Computed values

Crystal  Space group  Method  Remark  Result
MnZnF4  Pnc2  r2SCANh  not the ground state  total magnetic moment 5.00 μB/formula unit
Cu2O2S  I-4  r2SCAN  -  total spin moment 0.00 μB/formula unit
CoNi3  I4/mmm  r2SCAN  -  net magnetic moment 3.97 μB per formula unit
Bi2RuFeO6  P4/mmm  PBEsol  another spin order may be lower  magnetic moment per formula unit 5.43 μB
CoBi2Te4  R-3m  rev-vdW-DF2  another spin order may be lower  magnetic moment per formula unit 0.99 μB
Fe2Co3Pt2Ni  Amm2  r2SCAN  another spin order may be lower  total magnetic moment 12.92 μB per formula unit
NiPd2Zn  P4/mmm  PBE  doubtful  net magnetic moment 0.32 μB/formula unit
BaCu2O4  I41/a  HSE06+D3  -  total spin moment per formula unit 0.00 μB
Nb2Fe3Ge  P63/mmc  r2SCAN+rVV10  -  total magnetic moment per formula unit 0.00 μB
GdCoAgB2  I-4m2  PBEsol  another spin order may be lower  magnetic moment 7.73 μB per formula unit
Li4Rh7As6  Im-3m  PBE  -  total magnetic moment per formula unit 0.00 μB
Ti6Fe6H  P4/mmm  r2SCAN  -  total magnetic moment 3.61 μB/formula unit
D022 VAl3  I4/mmm  r2SCAN  -  magnetic moment 0.00 μB/formula unit
Cs2KInH6  Fm-3m  r2SCAN  -  net magnetic moment 0.00 μB per formula unit
NdBr3  Cmcm  rev-vdW-DF2  other calculations of this phase find no net moment  magnetic moment 3.0 μB/formula unit
Sr2CuSn6  Amm2  r2SCAN+rVV10  -  total magnetic moment 0.00 μB/formula unit
NiMnS2  R-3m  r2SCAN  -  magnetic moment 7.0 μB per formula unit
Y5V2O12  P-1  r2SCAN+U  -  total spin moment per formula unit 0.00 μB
Pt2CuAg  P-3m1  PBEsol  -  total spin moment 0.00 μB/formula unit
MnO  P42/mnm  r2SCAN  -  magnetic moment per formula unit 0.00 μB
MoMn2Ga  Fm-3m  r2SCAN  doubtful  total magnetic moment 5.46 μB per formula unit
Sn2OF5  C2  r2SCAN  -  total spin moment 0.00 μB/formula unit
Mn2InTaO6  R3  HISS  -  magnetic moment per formula unit 0.00 μB
SnTiH6  Fm-3m  LDA  another spin order may be lower  magnetic moment per formula unit 1.63 μB